Crystal; Symmetry; Theory; Electronic specific heat coefficient γ [mJ/(mol K²)]
BaSrPt; R3m; PBEsol with the coupling to phonons; 3.11
Heusler LiAg2In; -; PBEsol with the coupling to phonons; 3.64
La3PbH; Pm-3m; PBEsol with the coupling to phonons; 39.78
BaLaSi4; I-4m2; PBEsol with the coupling to phonons; 10.19
YIrC; P2_13; PBEsol with the coupling to phonons; 3.62
Zr4Cu3; P6/mmm; PBEsol with the coupling to phonons; 73.22
Re3B2; P-3m1; PBEsol with the coupling to phonons; 9.58
Ti6PtTe; Pm-3; PBEsol with the coupling to phonons; 16.19
indium monotelluride; Fm-3m; PBEsol with the coupling to phonons; 3.25
TiNb3Hg; I4mm; PBEsol with the coupling to phonons; 27.91
Ra2AgAu; Amm2; PBEsol with the coupling to phonons; 8.05
Ti2Re; P-3m1; PBEsol with the coupling to phonons; 9.43